Computed values

[r2SCAN+rVV10] SmTe2 (samarium telluride) [P4/nmm, #129]: unscreened free-carrier plasma energy ħω_p = 4.91 eV, unscreened plasma energy (minimum over polarisation directions) = 0.44 eV, lowest plasmon energy = 15.86 eV, solar absorptivity of the opaque material = 53 %, T_lum (film thickness 10 nm) = 60 %, hyperbolic bandwidth = 1.20 eV
[r2SCAN meta-GGA] EuPdPt intermetallic [Imma, #74]: unscreened free-carrier plasma energy ħω_p = 3.32 eV, unscreened plasma energy (minimum over polarisation directions) = 2.87 eV, lowest plasmon energy = 23.92 eV, localized surface plasmon resonance quality factor −ε_1/ε_2 at 633 nm = 0.02, solar absorptivity of the opaque material = 42 %, T_lum (film thickness 10 nm) = 20 %
[r2SCAN meta-GGA] PdGe (palladium germanide) [P63/mmc, #194]: unscreened free-carrier plasma energy ħω_p = 7.15 eV, unscreened plasma energy (minimum over polarisation directions) = 6.74 eV, lowest plasmon energy = 16.66 eV, localized surface plasmon resonance quality factor −ε_1/ε_2 at 633 nm = 0.65, solar absorptivity of the opaque material = 31 %
[r2SCAN+rVV10] GaSe2Te3Y6 [C2/m, #12]: unscreened free-carrier plasma energy ħω_p = 3.72 eV, unscreened plasma energy (minimum over polarisation directions) = 2.98 eV, lowest plasmon energy = 15.88 eV, solar absorptivity of the opaque material = 60 %, T_lum (film thickness 10 nm) = 52 %, hyperbolic bandwidth = 0.14 eV
[r2SCAN meta-GGA] LaZn9Ga3 intermetallic [C2/m, #12]: unscreened free-carrier plasma energy ħω_p = 5.43 eV, unscreened plasma energy (minimum over polarisation directions) = 4.62 eV, lowest plasmon energy = 12.76 eV, localized surface plasmon resonance quality factor −ε_1/ε_2 at 633 nm = 0.63, solar absorptivity of the opaque material = 25 %, T_lum (film thickness 10 nm) = 11 %
[r2SCAN+rVV10] ordered NbSe0.5S1.5 [P3m1, #156]: unscreened free-carrier plasma energy ħω_p = 1.72 eV, unscreened plasma energy (minimum over polarisation directions) = 1.25 eV, lowest plasmon energy = 0.54 eV, transparency window width above the plasmon energy = 0.51 eV, solar absorptivity of the opaque material = 68 %, T_lum (film thickness 10 nm) = 50 %
[r2SCAN meta-GGA] AsCuHfSi [P4/nmm, #129]: unscreened free-carrier plasma energy ħω_p = 3.54 eV, unscreened plasma energy (minimum over polarisation directions) = 1.98 eV, lowest plasmon energy = 18.82 eV, solar absorptivity of the opaque material = 50 %, T_lum (film thickness 10 nm) = 24 %, hyperbolic bandwidth = 0.00 eV
[r2SCAN meta-GGA] Y3CoAl3Si2 (yttrium cobalt aluminum silicide) [P-62m, #189]: unscreened free-carrier plasma energy ħω_p = 2.81 eV, unscreened plasma energy (minimum over polarisation directions) = 2.61 eV, lowest plasmon energy = 15.19 eV, solar absorptivity of the opaque material = 50 %, T_lum (film thickness 10 nm) = 20 %, hyperbolic bandwidth = 0.00 eV